- Au2In2Sn [P3m1]: r2SCAN meta-GGA cell volume 122.5 Å³, number of formula units Z 1, volume per atom 24.50 Å³